First-principles data

r²SCAN predicts that a-Al0.8Y0.2Ox (remark: a learned potential made the glass) has a static relative permittivity εr of 9.717.

r²SCAN+rVV10 gives C12H10N6 in P-1 an average net Bader charge per C atom of 0.36 e, an average net Bader charge per H atom of 0.16 e and an average net Bader charge per N atom of -0.98 e.